{"formula": "MgZnGeS4", "sg": "I-4", "case": "+1.2% uniaxial strain along [110]", "xc": "PET-OMat-S+D3(BJ) (machine-learned potential)", "volume [Å³ per atom]": 21.2}
{"formula": "trigonal CaInNpCl6", "sg": "P-31c, No. 163", "xc": "r2SCAN+rVV10", "volume [Å³ per atom]": 31.8}
{"formula": "trigonal KMgBiI6", "sg": "P312, No. 149", "case": "under 3 GPa pressure", "xc": "rSCAN", "volume [Å³ per atom]": 37.9}
{"formula": "orthorhombic Pt2Pd2Ni2AlGa", "sg": "Pmmm, No. 47", "case": "superlattice, 2/2 stacking", "xc": "HISS", "remark": "doubtful", "volume [Å³ per atom]": 13.8}